LAK predicts that Ba<sub>2</sub>SH<sub>2</sub> (I4/mmm) has a volume of the conventional unit cell (10 atoms) of 235.8 Å³ and a volume per atom of 23.58 Å³.

MACE-MPA-0 (machine-learned potential) predicts that orthorhombic nickel monogermanide (Pnma) has a volume of the conventional unit cell of 109.7 Å³ and a number of atoms in the cell of 8.

DFT-r2SCAN gives Y<sub>2</sub>SiS (I4<sub>1</sub>/amd) a volume of the conventional unit cell (16 atoms) of 372.5 Å³.

optB86b-vdW+U predicts that SnCdO<sub>2</sub> (P4mm) has a volume of the conventional unit cell of 68.38 Å³, a number of atoms in the cell of 4 and a volume per atom of 17.10 Å³.